Computed values

Sr₂AlGeP (P2₁/m), H interstitial (Hᵢ), defect formation energy minimized over growth conditions / r²SCAN+rVV10 with HSE06 band edges / formation energy in the +1 charge state with the Fermi level at the valence band maximum 0.54 eV / formation energy in the -1 charge state with the Fermi level at the valence band maximum 1.06 eV
SrMg₂Sb₂ (P-3m1), interstitial Mg (Mgᵢ), defect formation energy minimized over growth conditions / r²SCAN+rVV10 with HSE06 band edges (remark: further charges may be stable) / formation energy in the +2 charge state with the Fermi level at the valence band maximum -0.54 eV / formation energy in the +1 charge state with the Fermi level at the valence band maximum 0.29 eV / formation energy in the 0 charge state with the Fermi level at the valence band maximum 1.42 eV
Ga₅As₃S₃ (Pmm2), H interstitial (Hᵢ), defect formation energy minimized over growth conditions / r²SCAN with HSE06 band edges / formation energy in the +1 charge state with the Fermi level at the valence band maximum 0.00 eV / formation energy in the -1 charge state with the Fermi level at the valence band maximum 2.94 eV
HgBeS₂ (I-42d), Al dopant on a Be site (Al_Be), defect formation energy minimized over growth conditions / r²SCAN with HSE06 band edges / formation energy in the +1 charge state with the Fermi level at the valence band maximum -1.41 eV / formation energy in the 0 charge state with the Fermi level at the valence band maximum 1.07 eV / formation energy in the -1 charge state with the Fermi level at the valence band maximum 4.12 eV
FeSbSe (P21/c), As on Se's site, in the growth that favours it most / r²SCAN with HSE06 band edges (remark: Its formation energy is below zero at every Fermi level, so either the crystal takes up this defect in bulk, or a competing phase that would limit it isn't listed) / formation energy in the 0 charge state with the Fermi level at the valence band maximum -0.22 eV / formation energy in the -1 charge state with the Fermi level at the valence band maximum 0.52 eV
2H-GaSb, Pm dopant on a Ga site (Pm_Ga), defect formation energy minimized over growth conditions / r²SCAN+rVV10 with HSE06 band edges / formation energy in the 0 charge state with the Fermi level at the valence band maximum 2.21 eV / formation energy in the -1 charge state with the Fermi level at the valence band maximum 3.44 eV
RbLuO₂ (R-3m), Ce dopant on a Lu site (Ce_Lu), defect formation energy minimized over growth conditions / r²SCAN with HSE06 band edges / formation energy in the +1 charge state with the Fermi level at the valence band maximum -3.03 eV / formation energy in the 0 charge state with the Fermi level at the valence band maximum 0.31 eV / formation energy in the -1 charge state with the Fermi level at the valence band maximum 5.70 eV
ZnSb₂O₄ (P4₂/mbc), Zn antisite on the Sb site (Zn_Sb), defect formation energy minimized over growth conditions / r²SCAN with HSE06 band edges / formation energy in the +1 charge state with the Fermi level at the valence band maximum 1.86 eV / formation energy in the 0 charge state with the Fermi level at the valence band maximum 2.28 eV / formation energy in the -1 charge state with the Fermi level at the valence band maximum 3.33 eV
Dy₃AgGeS₇ (P6₃), F dopant on a S site (F_S), Wyckoff 6c, x = 0.11, y = 0.28, z = 0.94, in the chemical potential limit that most favors the defect / r²SCAN with HSE06 band edges / formation energy in the +1 charge state with the Fermi level at the valence band maximum -0.08 eV / formation energy in the -1 charge state with the Fermi level at the valence band maximum 4.45 eV
KErO₂ (R-3m), K antisite on the Er site (K_Er), defect formation energy minimized over growth conditions / r²SCAN with HSE06 band edges (remark: further charges may be stable) / formation energy in the -1 charge state with the Fermi level at the valence band maximum 3.54 eV / formation energy in the -2 charge state with the Fermi level at the valence band maximum 5.32 eV
MgZn₂(AsO₄)₂ (P2₁/c), Li dopant on a Mg site (Li_Mg), defect formation energy minimized over growth conditions / r²SCAN with HSE06 band edges (remark: further charges may be stable) / formation energy in the 0 charge state with the Fermi level at the valence band maximum 2.32 eV / formation energy in the -1 charge state with the Fermi level at the valence band maximum 3.83 eV
kyawthuite (BiSbO₄), Bi antisite on the Sb site (Bi_Sb), defect formation energy minimized over growth conditions / r²SCAN with HSE06 band edges (remark: further charges may be stable) / formation energy in the -1 charge state with the Fermi level at the valence band maximum 4.37 eV / formation energy in the -2 charge state with the Fermi level at the valence band maximum 7.28 eV
CaTa₂O(P₄O₁₃)(P₂O₇) (C2/m), interstitial Ca (Caᵢ), defect formation energy minimized over growth conditions / r²SCAN with HSE06 band edges (remark: further charges may be stable) / formation energy in the +2 charge state with the Fermi level at the valence band maximum -4.98 eV / formation energy in the +1 charge state with the Fermi level at the valence band maximum -1.42 eV
InTa(PO₄)₂(SO₄) (Cc), Ti dopant on a Ta site (Ti_Ta), defect formation energy minimized over growth conditions / r²SCAN with HSE06 band edges (remark: further charges may be stable) / formation energy in the 0 charge state with the Fermi level at the valence band maximum 0.94 eV / formation energy in the -1 charge state with the Fermi level at the valence band maximum 2.61 eV / formation energy in the -2 charge state with the Fermi level at the valence band maximum 7.42 eV
BiRhS (P2₁3), vacant Rh site (Va_Rh), defect formation energy minimized over growth conditions / r²SCAN with HSE06 band edges (remark: further charges may be stable) / formation energy in the +1 charge state with the Fermi level at the valence band maximum 1.92 eV / formation energy in the 0 charge state with the Fermi level at the valence band maximum 2.11 eV / formation energy in the -1 charge state with the Fermi level at the valence band maximum 2.28 eV / formation energy in the -2 charge state with the Fermi level at the valence band maximum 2.86 eV / formation energy in the -3 charge state with the Fermi level at the valence band maximum 3.58 eV
Bi₅O₇(NO₃) (P2₁/c), La dopant on a Bi site (La_Bi), Wyckoff position 4e at (0.35, 0.69, 0.91), chemical potentials fixed by the host's decomposition products / r²SCAN with HSE06 band edges / formation energy in the 0 charge state with the Fermi level at the valence band maximum 0.20 eV
Ge(SO₃)₂ (P2₁/c), interstitial Ge (Geᵢ), defect formation energy minimized over growth conditions / r²SCAN with HSE06 band edges (remark: further charges may be stable) / formation energy in the +2 charge state with the Fermi level at the valence band maximum -1.35 eV / formation energy in the +1 charge state with the Fermi level at the valence band maximum 2.20 eV / formation energy in the 0 charge state with the Fermi level at the valence band maximum 4.95 eV
Li₄Ca(BO₃)₂ (Pnnm), vacant B site (Va_B), defect formation energy minimized over growth conditions / r²SCAN with HSE06 band edges / formation energy in the +2 charge state with the Fermi level at the valence band maximum 0.42 eV / formation energy in the +1 charge state with the Fermi level at the valence band maximum 0.93 eV / formation energy in the 0 charge state with the Fermi level at the valence band maximum 3.21 eV / formation energy in the -1 charge state with the Fermi level at the valence band maximum 6.04 eV / formation energy in the -2 charge state with the Fermi level at the valence band maximum 9.55 eV / formation energy in the -3 charge state with the Fermi level at the valence band maximum 13.29 eV
Y₂ScN₃ (P-3m1), C dopant on a N site (C_N), Wyckoff position 2d (1/3, 2/3, 0.85), most favorable growth conditions for the defect / r²SCAN with HSE06 band edges / formation energy in the +3 charge state with the Fermi level at the valence band maximum 0.42 eV / formation energy in the +2 charge state with the Fermi level at the valence band maximum 1.18 eV / formation energy in the 0 charge state with the Fermi level at the valence band maximum 1.02 eV / formation energy in the -1 charge state with the Fermi level at the valence band maximum 1.64 eV
YBi(PO4)2 (I-4m2), Sn on Bi's site, in the growth that favours it most / r²SCAN with HSE06 band edges (remark: further charges may be stable) / formation energy in the +1 charge state with the Fermi level at the valence band maximum -1.38 eV / formation energy in the -1 charge state with the Fermi level at the valence band maximum 4.13 eV
Ba4TiSb4 (P42/nmc), La on Ba's site, in the growth that favours it most / r²SCAN+rVV10 with HSE06 band edges / formation energy in the +1 charge state with the Fermi level at the valence band maximum 0.04 eV / formation energy in the 0 charge state with the Fermi level at the valence band maximum 0.80 eV / formation energy in the -1 charge state with the Fermi level at the valence band maximum 2.00 eV
SrSbS2F (P-1), Sr on Sb's site, site 2i at 0.27 0.6 0.63, in the growth that favours it most / r²SCAN+rVV10 with HSE06 band edges / formation energy in the +1 charge state with the Fermi level at the valence band maximum -0.35 eV / formation energy in the 0 charge state with the Fermi level at the valence band maximum 1.24 eV / formation energy in the -1 charge state with the Fermi level at the valence band maximum 2.17 eV
Ag2HgGeS4 (I-42m), Hg on Ge's site, in the growth that favours it most / r²SCAN with HSE06 band edges / formation energy in the +2 charge state with the Fermi level at the valence band maximum 1.65 eV / formation energy in the +1 charge state with the Fermi level at the valence band maximum 1.04 eV / formation energy in the -1 charge state with the Fermi level at the valence band maximum 2.60 eV / formation energy in the -2 charge state with the Fermi level at the valence band maximum 3.11 eV
Ba₂Si₃O₈ (P2₁), Cl dopant on an O site (Cl_O), 2a site (0.5, 0.36, 0.71), most favorable growth conditions for the defect / r²SCAN with HSE06 band edges / formation energy in the +1 charge state with the Fermi level at the valence band maximum 0.17 eV / formation energy in the 0 charge state with the Fermi level at the valence band maximum 4.65 eV / formation energy in the -1 charge state with the Fermi level at the valence band maximum 7.32 eV